{"formula": "CaLi₂GeO₄", "sg": "I4̄2m", "xc": "r2SCAN meta-GGA", "bulk elastic modulus [GPa]": 93}